crystal; space group; system; functional; work function [eV]
Se6 V1 Zr2; #148; two-dimensional (2D) nanosheet, 2L; rVV10; 5.68